First-principles data

compound	symmetry	method	unit cell volume (16 atoms) [Å³]
Tl2Hg4AlBr3Cl6	P1	HSEsol	510.7